Simulation summary

Compound & Space group & Theory & Remark & Result & measured \\
\hline
1T-VSe2 & - & LAK & - & density of states N(E) averaged over approximately EF ± 0.4 eV 0.511 states/eV per atom; spin polarization near EF 79.85 %; highest spin moment of any atom 1.331 μ_B & - \\
Zr3TiC2Sn2 & P3m1 & vdW-DF3-opt1 & - & density of states N(E) averaged over approximately EF ± 0.4 eV 0.437 states/eV per atom & - \\
trigonal C3 Ge3 Si5 Sn1 & No. 156 & LDA & doubtful & density of states N(E) averaged over approximately EF ± 0.4 eV 0.232 states/eV per atom & - \\
cubic Mo1 Nb1 Ta1 W1 & No. 215 & PBEsol & - & density of states N(E) averaged over approximately EF ± 0.4 eV 0.700 states/eV per atom; Voigt–Reuss–Hill shear modulus 87.62 GPa; aggregate Young's modulus Y (VRH) 235.1 GPa; frequency of the highest optical mode at Γ in the computed cell 247.0 1/cm; relative energy E_rel (reference: F-43m ordering) -2.153 meV/atom; Poisson's ratio νH in the Hill approximation 0.341 & Mo1 Nb1 Ta1 W1 (Im-3m): Young's modulus 220 GPa \\